Calculations on Sc₂CuSi (Amm2) with r²SCAN+rVV10 yield a magnetic moment of 0.00 μB per formula unit.
With WC, we obtain for CoPdGe (P4/nmm) a total magnetic moment of 0.46 μB/formula unit.
With PBEsol, we obtain for MnNi10 (C2/m) (remark: another spin order may be lower) a total spin moment of 9.09 μB per formula unit.
With r²SCAN+rVV10, we obtain for Ge₅Se₆ (C2/m) a total magnetic moment of 0.00 μB/formula unit.